{"compound": "monoclinic Sn4In3SbSe10", "space_group": "Pm", "method": "PET-OMat-S (machine-learned potential)", "cell volume V [Å³]": 509.1, "number of atoms in the cell": 18}